DFT results

We ran r²SCAN on ordered Ga0.7Al0.3 in No. 2 and found that its C24 is 0.5 GPa, its C25 is -2.6 GPa, its C26 is 0.9 GPa, its C34 is 8.4 GPa, its C35 is 3.3 GPa and its C36 is -1.3 GPa.